Calculated properties

[r²SCAN] ErAgAs2 [P4/nmm], (102) face: r2SCAN-calculated energy of nondissociative adsorption of H2 = -0.18 eV
[r²SCAN] Nd2Zn2Te [R-3m], (01-15) face: r2SCAN-calculated energy of nondissociative adsorption of H2 = -0.12 eV